Computed values

With HSE, we obtain for a N-on-Al antisite (N_Al) in AlGa2N3 (Imm2, #44) a (+1/+2) CTL above the VBM of 1.09 eV, a (+1/+2) CTL below the CBM of 2.68 eV, a (0/+1) CTL above the VBM of 2.19 eV, a (0/+1) CTL below the CBM of 1.58 eV, a (-1/0) CTL above the VBM of 2.46 eV and a (-1/0) CTL below the CBM of 1.31 eV.
Calculations on CuHg2GaS4 (I-42m) with Slack's formula on r2SCAN's elastic constants yield a lattice thermal conductivity at 300 K from the Slack model of 1.4 W/(m·K).
With r²SCAN, we obtain for AgRb2CsF4 (Cmcm, #63) a V/N of 22.6 Å3/atom.
With r2SCAN+D3(BJ), we obtain for a 2D form of Bi2S2Se (R-3m, #166) (thickness of 2 layers) a valence band maximum below the vacuum level of 6.38 eV.
With r²SCAN, we obtain for Ga6In12Mg (R-3, #148) an occupation n_5s per In atom of 1.2, an In 5s-band center vs. EF (occupied states) of -4.87 eV, an occupation n_5p per In atom of 1.8, an In 5p-band center vs. EF (occupied states) of -3.50 eV, an occupation n_4s per Ga atom of 1.2 and a Ga 4s-band center vs. EF (occupied states) of -5.76 eV.
With r²SCAN, we obtain for WTiZnBa3O9 (P63mc, #186) (calculated at 300 K) a lattice thermal conductivity along the a axis within a single 100 nm grain of 1.9 W/(m·K), a lattice thermal conductivity κL of an individual 100 nm crystallite along the b axis of 1.9 W/(m·K) and a phonon thermal conductivity in the c direction inside one 100 nm grain of 2.1 W/(m·K).
With r²SCAN, we obtain for GaNi2La2 (Cmmm, #65) a calculated band gap of 0.00 eV.
Calculations on Zr (0001) on YF3 (001) with r2SCAN+rVV10 with HSE06 band edges yield an Ec − EF at the interface of 3.16 eV.
Calculations on BiFeO5As (P-1, #2) with r2SCAN+U yield an occupation n_6s per Bi atom of 1.7, a mean energy of the filled bismuth 6s states measured from the valence band edge of -9.61 eV, an occupation n_6p per Bi atom of 1.4, a mean energy of the filled bismuth 6p states measured from the valence band edge of -5.05 eV, an occupation n_3d per Fe atom of 6.2 and a mean energy of the filled iron 3d states measured from the valence band edge of -3.26 eV.
Calculations on Pd2CuSn4 (R-3m) with r²SCAN yield an incompressibility of 93 GPa.
Calculations on β-Ge3N4 (P63/m) with HSE yield a calculated band gap of 3.70 eV.
Calculations on Ti3Ni20B6 (Fm-3m) with r²SCAN yield an elastic stiffness constant C11 of 377 GPa, an elastic stiffness constant C12 of 182 GPa and an elastic stiffness constant C44 of 103 GPa.
With r2SCAN+rVV10, we obtain for B (10-11) covered by Au (111) a shortest interatomic distance across the interface of 2.12 Å and an interface dipole (ID) of 0.36 eV.
Calculations on Na on the Pt site (Na_Pt) in Pt3Co (Pm-3m, #221) (substituted fraction x = 1/24) with HSE (remark: doubtful: it includes the strain energy of another functional's geometry) yield a substitution energy of 1.34 eV.
With r2SCAN+rVV10, we obtain for BaCaSn (Pnma) a lattice thermal conductivity along the a axis at 300 K from the Boltzmann transport equation with r2SCAN of 1.63 W/(m·K), a BTE-calculated b-direction phonon thermal conductivity κph at 300 K in r2SCAN of 1.98 W/(m·K), a κL along c at 300 K (r2SCAN-BTE) of 1.66 W/(m·K), a Λ at κ_cum/κL = 0.5 (r2SCAN phonon BTE, 300 K) of 27.9 nm, an isotopically pure average lattice thermal conductivity at 300 K (r2SCAN, BTE) of 1.78 W/(m·K) and a four-phonon contribution to the total scattering rate of heat-carrying phonons at 300 K (dispersion-corrected r2SCAN) of 10.2 %.
Measurements on ZnO (F-43m) find a band gap of 3.27 eV (zinc blende). Calculations on zinc-blende ZnO with HSE yield a calculated band gap of 2.41 eV.
With r²SCAN, we obtain for Zr2MgN3 (Pnma, #62) a plasma frequency of 4.61 eV, an rms band velocity at the Fermi level of 7.39 ×10⁵ m/s, a ρλ of 18.0 ×10⁻¹⁶ Ω m², a smallest principal plasma frequency of 3.80 eV, a ħω_p (max) of 5.80 eV and an electrical resistivity times electron mean free path (ρ·λ) for transport along the best axis of 12.2 ×10⁻¹⁶ Ω m².
With r2SCAN+rVV10, we obtain for AuPd2AgF8 (P-1, #2) a critical temperature for antiferromagnetic order of 60 K, a magnetic ordering temperature in the mean-field approximation of 84 K, a Weiss temperature θW of 6.1 K, a bandwidth of spin-wave excitations of 69 meV, a spin-wave velocity vsw (maximum) of 25 km/s and a minimum magnon velocity v_min of 5.2 km/s.
Calculations on YPTeS3 (P-1, #2) with HSE yield a calculated monolayer bandgap Eg of 2.25 eV.
Calculations on SnInAgS4 (Imma, #74) with r²SCAN yield an incompressibility of 70 GPa.
Calculations on Cu2ZrTe3 (C2/m) (at 8 GPa) with GGA-PBEsol yield a V/N of 21.3 Å3/atom.
With r2SCAN+rVV10, we obtain for glassy SiCaZrBOx (Si:Ca:Zr:B = 55:20:17:8) (remark: a learned potential made the glass) an electronic dielectric constant of 2.70 and a static dielectric constant ε0 of 7.93.
With r2SCAN+rVV10 with HSE06 band edges, we obtain for O on the As site (O_As) in In4As3P (Pmm2, #25) (2g site at (0, 0.25, 0.75), under growth conditions most favorable to the defect) a defect formation energy ΔHD,q (q = +1, EF = EV) of 1.21 eV and a defect formation energy ΔHD,q (q = 0, EF = EV) of 1.84 eV.
With LDA, we obtain for Te on the P site (Te_P) (site 3 of 7) in Al2Ga6NP7 (R3m, #160) (substituted fraction x = 1/21) (remark: doubtful: it includes the strain energy of another functional's geometry) a substitution energy of 1.19 eV.